Computed values

DFT-r2SCAN run on Mo2CoPt5 (Amm2, orthorhombic) finished: unit cell volume (Z = 2) = 236.8 Å³, volume per atom = 14.80 Å³
DFT-r2SCAN run on Ba3Er4O9 (P3, trigonal) finished: unit cell volume = 271.0 Å³, number of atoms in the cell = 16, volume per atom = 16.94 Å³
DFT-r2SCAN run on MgBe3Ge4P8 (C2, monoclinic) finished: conventional cell volume = 595.1 Å³, number of formula units Z = 2
DFT-r2SCAN run on CrCo4Ni (P4/mmm, tetragonal) finished: volume of the conventional unit cell (6 atoms) = 64.80 Å³
DFT-PBEsol run on Ir8Co (I4/mmm) finished: unit cell volume = 245.8 Å³, number of atoms in the cell = 18
PET-MAD-S 1.6 (machine-learned potential) run on GaN (gallium mononitride) finished: cell volume V = 45.48 Å³, number of atoms in the cell = 4
DFT-r2SCAN run on Pb2MgWO6 (PMW) (Pnma, orthorhombic) finished: unit-cell volume (Z = 4) = 522.0 Å³
MACE-MPA-0 (machine-learned potential) run on TiPd2 (I4/mmm, tetragonal) finished: unit-cell volume (6 atoms) = 93.91 Å³
DFT-PBEsol run on ScInGa2Al2N6 (Cm) finished: unit cell volume (24 atoms) = 292.0 Å³
DFT-HSE06 run on SrPbHf2O6 (Imm2, orthorhombic) finished: cell volume = 276.2 Å³, number of atoms in the cell = 20
DFT-PBEsol run on Bi2ScIn3N6 (C2) finished: volume of the conventional unit cell = 330.3 Å³, number of formula units Z = 2
DFT-r2SCAN run on Ti2Mn4Al3C3 (C2/c, monoclinic) finished: volume of the conventional unit cell = 571.7 Å³, number of atoms in the cell = 48
DFT-r2SCAN run on Ti12FeCo3 (C2/m) finished: volume of the conventional unit cell = 474.1 Å³, number of formula units Z = 2, volume per atom = 14.82 Å³
mBEEF run on Ag2Au3In (C2, monoclinic) finished: volume of the conventional unit cell (12 atoms) = 212.5 Å³, volume per atom = 17.71 Å³
DFT-r2SCAN run on LaPt4Cd (P4/mmm, tetragonal) finished: unit cell volume (12 atoms) = 218.3 Å³
DFT-PBEsol run on Hf3Si2N3 (I4/mmm, tetragonal) finished: unit cell volume = 201.3 Å³, number of atoms in the cell = 16, volume per atom = 12.58 Å³
HSE12 run on Sr4AuCd3 (Pmm2, orthorhombic) finished: unit cell volume (Z = 1) = 279.2 Å³
r²SCAN+rVV10 run on Tl3W2Br9 (P-3m1, trigonal) finished: unit cell volume (14 atoms) = 417.9 Å³
SevenNet-0 (machine-learned potential) run on Cd2SSe (P3m1) finished: cell volume (12 atoms) = 337.1 Å³
DFT-r2SCAN run on CaO (burnt lime) (I4/m, tetragonal) finished: volume of the conventional unit cell (Z = 24) = 725.8 Å³
DFT-r2SCAN run on SrLaIr2Ga2 (P-3m1, trigonal) finished: unit cell volume (6 atoms) = 138.0 Å³
DFT-PBE run on Ga2PAs (Cm) finished: conventional cell volume = 533.9 Å³, number of formula units Z = 6, volume per atom = 22.24 Å³
DFT-r2SCAN run on CaNi4Cu2 (P42/mnm, tetragonal) finished: unit cell volume (Z = 2) = 188.0 Å³, volume per atom = 13.43 Å³
DFT-PBE run on Sc2CoZrO6 (Fm-3m) finished: volume of the conventional unit cell (Z = 4) = 458.3 Å³, volume per atom = 11.46 Å³
DFT-PBEsol run on TaRhCu2 (P4/mmm) finished: unit cell volume (4 atoms) = 54.24 Å³
MACE-MPA-0+D3(BJ) (machine-learned potential) run on AuBGeO4 (I-4, tetragonal) finished: volume of the unit cell = 174.5 Å³, number of atoms in the cell = 14, volume per atom = 12.47 Å³
r²SCAN+D3(BJ) run on Ga4SeS3 (Cm, monoclinic) finished: volume of the unit cell = 356.4 Å³, number of formula units Z = 2
DFT-PBE run on RbScO2 (P63/mmc, hexagonal) finished: volume of the conventional unit cell = 119.8 Å³, number of atoms in the cell = 8
DFT-PBEsol run on RbIn(OH)4 (C2, monoclinic) finished: conventional cell volume (20 atoms) = 222.0 Å³
rVV10 run on SbSe (P-3m1) finished: volume of the unit cell (12 atoms) = 347.9 Å³, volume per atom = 28.99 Å³
r²SCAN+rVV10 run on Si2Bi2Se (P2/m) finished: unit-cell volume = 577.4 Å³, number of formula units Z = 4
DFT-r2SCAN run on Li3AtCl2 (Imm2, orthorhombic) finished: cell volume V (12 atoms) = 299.0 Å³, volume per atom = 24.92 Å³